{"formula": "Mn2SeTe", "sg": "P2/m", "xc": "rSCAN", "magnetic moment [μB per formula unit]": 0.00}
{"formula": "CePdSb", "sg": "P6_3/mmc", "xc": "PBEsol+SOC", "remark": "other calculations of this phase find no net moment", "magnetic moment [μB per formula unit]": 0.95}
{"formula": "TlNbO4", "sg": "I41md", "xc": "r²SCAN+rVV10", "magnetic moment [μB per formula unit]": 0.00}
{"formula": "LaNi2Si", "sg": "Cmcm", "xc": "r2SCAN", "magnetic moment [μB per formula unit]": 0.00}
{"formula": "HfMn6Sn6", "sg": "P6/mmm", "xc": "optB88-vdW", "remark": "other calculations of this phase find no net moment", "magnetic moment [μB per formula unit]": 12.61}
{"formula": "MnTe (manganese telluride)", "sg": "I4/m", "xc": "r2SCAN", "remark": "another spin order may be lower", "magnetic moment [μB per formula unit]": 4.50}
{"formula": "PtGe2Si21O48", "sg": "C2", "xc": "r2SCAN", "remark": "the magnetic order is undecided", "magnetic moment [μB per formula unit]": 2.00}
{"formula": "Sc2Rh6B", "sg": "Fm-3m", "xc": "r2SCAN", "magnetic moment [μB per formula unit]": 0.00}